{"formula": "Cu3TaSe4(110) grown on ZnGeAs2(110)", "xc": "r2SCAN+rVV10", "minimum atom–atom distance between film and substrate [angstrom]": 2.28}
{"formula": "GeTiO4", "sg": "No. 5", "xc": "PBEsol", "remark": "doubtful", "nearest-neighbor distance averaged over all atoms [angstrom]": 1.757, "angle β between the conventional lattice vectors a and c [deg]": 90.89}
{"formula": "Ca2ZnHfS5", "sg": "Cmc21", "xc": "r²SCAN", "elastic constant C11 [GPa]": 134, "elastic constant C12 [GPa]": 26.1, "elastic constant C13 [GPa]": 21.2, "elastic constant C22 [GPa]": 103, "elastic constant C23 [GPa]": 32.5, "elastic constant C33 [GPa]": 52.2}
{"formula": "Au2CuF12", "sg": "No. 15", "xc": "r²SCAN", "convex hull distance ΔE_hull [meV atom⁻¹]": 0.0, "atomisation energy per atom [eV per atom]": 2.60, "calculated density [g/cm^3]": 5.93, "ΔEf with SOC [eV per atom]": -1.216}
{"formula": "AuNb4Ta3", "sg": "No. 47", "xc": "r²SCAN", "L*": 81, "CIE a*": -1, "b*": 7, "C*ab": 7}
{"formula": "Zn6Cu3Rh", "sg": "No. 11", "xc": "r²SCAN", "rhodium 4d density of states at the Fermi energy per eV per rhodium atom": 0.47, "copper 3d density of states at the Fermi energy per eV per copper atom": 0.063, "zinc 3d density of states at the Fermi energy per eV per zinc atom": 0.008}
{"formula": "cubic TaN(100) on a t-HfO2(101) substrate, coincidence cell 2", "xc": "r2SCAN+rVV10 with HSE06 band edges", "remark": "this method failed a lab check: a barrier's change between two metals on one substrate", "n-type Schottky barrier height [eV]": 1.36, "p-type Schottky barrier height [eV]": 4.94}
{"formula": "RhTl2LiBr6", "sg": "No. 164", "xc": "r2SCAN+rVV10", "convex hull distance ΔE_hull [meV atom⁻¹]": 4, "atomisation energy per atom [eV per atom]": 3.06, "calculated density [g/cm^3]": 5.95, "ΔEf with SOC [eV per atom]": -0.916}
{"formula": "Ni2Ti", "sg": "No. 227", "case": "-1.6% uniaxial strain along [001]", "xc": "HSE06", "lowest zone-center optical phonon frequency (negative if imaginary) [1/cm]": -81.16}
{"formula": "SnGaZnSc", "sg": "No. 47", "xc": "r²SCAN", "elastic constant C11 [GPa]": 149, "elastic constant C12 [GPa]": 45.4, "elastic constant C13 [GPa]": 53.9, "elastic constant C22 [GPa]": 128, "elastic constant C23 [GPa]": 55.2, "elastic constant C33 [GPa]": 112}
{"formula": "AlGaZnTe4", "sg": "No. 82", "xc": "r2SCAN+rVV10", "electric field gradient (EFG) Vzz at tellurium nuclei [×10²¹ V/m²]": -27.1, "Te-site field-gradient asymmetry parameter": 0.63}
{"formula": "Ti2PtBa4O10", "sg": "No. 64", "case": "Pt antisite on the Ba site, site 8f at 0 0.23 0.1", "xc": "DD-RSH-CAM", "E(+/0) - E_VBM [eV]": 1.66, "E_CBM - E(+/0) [eV]": 3.50, "E(0/2-) - E_VBM [eV]": 3.14, "E_CBM - E(0/2-) [eV]": 2.01}
{"formula": "KPuO5C", "sg": "No. 194", "xc": "r²SCAN", "B0 [GPa]": 40}
{"formula": "LBO (LBO)", "xc": "r2SCANh", "remark": "without LO-TO splitting", "highest optical phonon frequency at Γ [1/cm]": 1529}
{"formula": "Cr(110) on a Ti2N(101) substrate", "xc": "r2SCAN+rVV10", "ideal work of separation [J m-2]": 3.21, "work of adhesion Wad (at most 2γ_metal) [J m-2]": 3.21, "contact angle [deg]": 89, "interface distance d_int [angstrom]": 1.96}
{"formula": "wurtzite gallium(III) nitride", "sg": "No. 186", "case": "Be–F complex (Be_Ga–F_N)", "xc": "HSE06", "E(+/-) - E_VBM [eV]": 3.07, "E_CBM - E(+/-) [eV]": 0.12}
{"formula": "Rb2AgAs3Se6", "sg": "P21/c", "case": "F on Se's site, site 4e at 0.09 0.24 0.05", "xc": "r2SCAN+rVV10 with HSE06 band edges", "zero-phonon line for electron capture in charge state 0 [eV]": 1.10, "relaxation energy for electron capture in charge state 0 [eV]": 0.57, "mean phonon energy Eph for capture of an electron by the 0 charge state [meV]": 20, "lower bound on the Huang–Rhys factor S for electron capture in charge state 0": 27.8, "classical electron capture barrier ΔEb (initial charge 0) [eV]": 0.12, "peak photon energy emitted if electron capture by the 0 charge state is radiative [eV]": 0.53}
{"formula": "ε-InAu3", "case": "-1.5% biaxial strain in the (001) plane", "xc": "MACE-MPA-0 (machine-learned potential)", "remark": "without LO-TO splitting", "highest optical phonon frequency at Γ [1/cm]": 132}
{"formula": "Co7Dy2B3", "sg": "No. 191", "xc": "r²SCAN", "nearest-neighbour bond length d(Co–B) [angstrom]": 2.04, "NN Co–Co separation [angstrom]": 2.41, "nearest-neighbour bond length d(Dy–Co) [angstrom]": 2.87}
{"formula": "Ta3O2(010) surface", "sg": "No. 39", "xc": "r²SCAN", "workfunction [eV]": 3.9}
{"formula": "Zr2RuGa3", "sg": "Cm", "xc": "r²SCAN", "volume [A^3/atom]": 17}
{"formula": "CuMn3Ca2Ge4(101) surface", "sg": "No. 115", "case": "half a layer of Ca termination above MnCu", "xc": "r²SCAN", "workfunction [eV]": 3.0}
{"formula": "NiHfP", "sg": "No. 194", "xc": "r²SCAN", "imaginary part of the dielectric constant due to interband transitions at 0.5 eV": 19, "imaginary part of the dielectric constant due to interband transitions at 0.75 eV": 13, "imaginary part of the dielectric constant due to interband transitions at 1 eV": 11, "imaginary part of the dielectric constant due to interband transitions at 1.25 eV": 17, "imaginary part of the dielectric constant due to interband transitions at 1.5 eV": 19, "imaginary part of the dielectric constant due to interband transitions at 2 eV": 13}
{"formula": "Al5AuCo4", "sg": "No. 123", "xc": "r²SCAN", "DOS(EF) [per eV per atom]": 0.24}